crystal & symmetry & case & method & remark & theoretical bandgap [eV] & experiment \\
\hline
tetragonal Ca$_{2}$RhN$_{2}$ & I4/mmm & - & DFT-HSE06 & - & 0.00 & - \\
trigonal Zn$_{2}$Al$_{2}$Te$_{5}$ & P-3m1 & - & HSE06+D3(BJ) & doubtful & 0.25 & - \\
tetragonal Hf$_{4}$CoAg & P4/mmm & (110) surface, t$_{film}$ = 4.5 Å & mBEEF & - & 0.00 & - \\
trigonal CsFeCr$_{2}$O$_{8}$ & P-3 & - & DFT-HSE06 & - & 3.26 & - \\
YSc2P3 & P-3m1 & - & DFT-r2SCAN & - & 0.00 & - \\
cubic ScB$_{12}$ & Fm-3m & - & DFT-r2SCAN & - & 0.00 & ScB12 (phase not stated): band gap 0 eV (a metal, no gap) \\
monoclinic BaGeAs$_{2}$O$_{8}$ & C2/m & +1% biaxial (001) strain at constant perpendicular cell length & DFT-PBEsol & - & 2.91 & - \\
CdI2-type SiS$_{2}$ & P-3m1 & -0.5% uniaxial deformation along [11-20] & r²SCAN0 & - & 3.17 & - \\